Calculated properties

We ran r²SCAN+rVV10 on the (20-1) surface of Ba5P5I3 (C2/m, #12) (terminated by 2 I over I) and found that its vacuum work function is 4.3 eV.
We ran r²SCAN on SnPd2Y2 (Immm, #71) and found that its ρλ product along the least favorable axis is 45.0 ×10⁻¹⁶ Ω m².